First-principles data

When Y3GaSe2 in Immm (-1% biaxial strain in the (001) plane) is calculated with r²SCAN, the lowest optical phonon frequency at Γ (imaginary shown as negative) is 96.86 cm⁻¹. We ran HSE on Ta3Rh5 in Cmmm (-1.6% biaxial strain in the (001) plane) and found that its lowest optical phonon frequency at Γ (imaginary shown as negative) is 96.17 cm⁻¹. We ran GGA-PBEsol on SiGe7 in I-42m, tetragonal and found that its lowest optical phonon frequency at Γ (imaginary shown as negative) is 76.08 cm⁻¹, its mean κ_lat (T = 300 K) is 37.55 W m-1 K-1, its κ_L perpendicular to c at 300 K is 37.98 W m-1 K-1, its lattice thermal conductivity κ_L along c at 300 K is 36.70 W m-1 K-1 and its mean κ_lat of the monoisotopic crystal at T = 300 K is 41.58 W m-1 K-1. We ran HSE on PtPbBiO6 in P312, trigonal (+1.2% biaxial strain in the (0001) plane) and found that its lowest optical phonon frequency at Γ (imaginary shown as negative) is 82.99 cm⁻¹. We ran GGA-PBEsol on Sr2Ni2Ru2Si3Ge in C2 (+1.5% biaxial strain in the (001) plane, other dimensions held) and found that its lowest optical phonon frequency at Γ (imaginary shown as negative) is 107.1 cm⁻¹. We ran PET-OMAD-S (machine-learned potential) on La2Pd2PBiO2 in P4mm (at 10 GPa) and found that its lowest optical phonon frequency at Γ (imaginary shown as negative) is -58.07 cm⁻¹. We ran HISS on Rb3YCl6 in R-3, rhombohedral and found that its lowest optical phonon frequency at Γ (imaginary shown as negative) is 49.32 cm⁻¹. We ran PET-OMAD-S (machine-learned potential) on Hf2W3 in R-3m (on the lattice of Ti2W3) and found that its lowest optical phonon frequency at Γ (imaginary shown as negative) is 136.6 cm⁻¹. We ran MACE-MPA-0 (machine-learned potential) on Lu2Cu2S2TeSe in Cm, monoclinic and found that its lowest optical phonon frequency at Γ (imaginary shown as negative) is 56.32 cm⁻¹. When delta′-NbN (-0.8% uniaxial strain along [0001]) is calculated with SevenNet-l3i5 (machine-learned potential), the lowest optical phonon frequency at Γ (imaginary shown as negative) is 153.8 cm⁻¹. When MgCd2Zn3S6 in P3m1, trigonal is calculated with GGA-PBEsol, the lowest optical phonon frequency at Γ (imaginary shown as negative) is 30.85 cm⁻¹, the average high-frequency dielectric constant is 5.792, the mean κ_lat (T = 300 K) is 8.576 W m-1 K-1, the κ_L perpendicular to c at 300 K is 9.933 W m-1 K-1, the mean κ_lat of the monoisotopic crystal at T = 300 K is 8.917 W m-1 K-1 and the mean long-wavelength refractive index is 2.407. When HfTiS6 in Pm is calculated with r²SCAN+D3(BJ), the lowest optical phonon frequency at Γ (imaginary shown as negative) is 76.70 cm⁻¹.